Computed values

compound & symmetry & case & theory & maximum distance from Sn to its first-shell neighbors [Å] & (V − V$_0$)/V$_0$ [%] \\
\hline
Sn$_2$Sc$_6$SiTe$_3$ & C2/m & at 0.5 gigapascals & r²SCAN & 2.881 & -0.775 \\